gallium (Ga) [No. 220] by PET-OMat-S (machine-learned potential) → conventional cell volume 228.6 Å³, number of atoms in the cell 12
SrIn₄ [No. 139] by r2SCAN+rVV10 → cell volume 286.0 Å³, number of formula units Z 2
LaCoNiIr₃ [No. 187] by r²SCAN → cell volume (Z = 1) 98.58 Å³
HfMoC₂ [No. 115] by PET-MAD-S 1.6 (machine-learned potential) → unit cell volume (4 atoms) 56.64 Å³
In3Li [Pm-3m] by r2SCAN+D3(BJ)-ATM → conventional cell volume 89.96 Å³, number of atoms in the cell 4
MgBi2TiO6 [R3] by LDA → unit cell volume (hexagonal axes, 30 atoms) 360.3 Å³
stannite Cu₂HgGeS₄ [No. 121] by PBEsol+SOC → unit cell volume 310.5 Å³, number of atoms in the cell 16, volume per atom 19.41 Å³
LiIrSn2 [Fm-3m] by PBE → cell volume V 287.8 Å³, number of formula units Z 4
Cu₂NiTaO₆ [No. 1] by r2SCAN+U → unit cell volume 104.3 Å³, number of atoms in the cell 10
HfZrSiGeO₈ [No. 119] by PBEsol → conventional cell volume 269.3 Å³, number of formula units Z 2
SrPdAg4 [P-6m2] by r²SCAN → cell volume 124.9 Å³, number of atoms in the cell 6
pyrite-type OsS2 [Pa-3] by PET-MAD-S 1.6 (machine-learned potential) → conventional cell volume 179.5 Å³, number of atoms in the cell 12
CoCu2 [Fm-3m] by MACE-MPA-0 (machine-learned potential) → cell volume V (Z = 4) 175.5 Å³
Fe₂Pt [No. 164] by r2SCAN-L → unit cell volume 80.96 Å³, number of atoms in the cell 6
Co2Si-type dinickel germanide by r²SCAN → unit cell volume 138.7 Å³, number of atoms in the cell 12
C₁₆H₂₂Br₆F₂N₂Sn [No. 2] by r2SCAN+D3(BJ) → volume of the conventional unit cell (49 atoms) 602.4 Å³
spinel cadmium aluminate [No. 227] by r²SCAN → cell volume (56 atoms) 587.6 Å³, volume per atom 10.49 Å³
arsenic trioxide (As₂O₃) [No. 164] by PBEsol → volume of the unit cell 57.20 Å³, number of atoms in the cell 5
In₃ScO₆ [No. 146] by PBEsol → unit cell volume (hexagonal axes) 374.9 Å³, number of atoms in the cell 30, volume per atom 12.50 Å³
ThCN [C2/m] by r²SCAN → unit-cell volume (12 atoms) 203.5 Å³, volume per atom 16.96 Å³
Ru₄BeSi₃ [No. 139] by r²SCAN → unit cell volume (Z = 2) 190.4 Å³
CdSnAsP [No. 24] by LDA → cell volume 411.1 Å³, number of formula units Z 4
KLi7O4 [P-43m] by PBE+D2 → volume of the unit cell (12 atoms) 115.6 Å³, volume per atom 9.637 Å³
GeNb₂O₅ [No. 14] by r²SCAN → unit cell volume 416.3 Å³, number of formula units Z 4, volume per atom 13.01 Å³
cubic perovskite BaCrO₃ by PBEsol (remark: not the ground state) → unit-cell volume 58.53 Å³, number of formula units Z 1
TiWZn₄ [No. 123] by MACE-MPA-0 (machine-learned potential) (remark: doubtful: it relaxed to a cell whose proportions differ from the given one's by over 8%) → unit cell volume (Z = 1) 87.29 Å³, volume per atom 14.55 Å³
molybdenum (Mo) [No. 225] by r²SCAN → volume of the unit cell 63.60 Å³, number of atoms in the cell 4, volume per atom 15.90 Å³
Ga₂S₉ [No. 41] by r2SCAN+rVV10 → volume of the conventional unit cell (Z = 4) 1097 Å³
BaLaCuO₄ [No. 42] by PBEsol (remark: doubtful: it relaxed to a cell whose proportions differ from the given one's by over 8%) → unit cell volume (28 atoms) 383.3 Å³
InGa5N6 [Cm] by SevenNet-0 (machine-learned potential) → unit cell volume 297.6 Å³, number of atoms in the cell 24
HfZrSiGe [No. 11] by PBEsol → volume of the unit cell 140.0 Å³, number of formula units Z 2
ZnPd₂Cu [No. 225] by MACE-MPA-0 (machine-learned potential) → unit cell volume 224.5 Å³, number of atoms in the cell 16